First-principles data

According to r²SCAN+U, RbGdNiO3 (Cmcm) has a Curie–Weiss θ of -57 K.
At the GGA-PBEsol level, Nb6IrAl (Pm-3) shows a bulk resistivity at room temperature of 71.5 uOhm cm.